First-principles data

We ran r2SCAN+U+rVV10 on VIBr$_2$ (P$\bar{1}$) and found that its volume per atom is 30.4 Å³ per atom.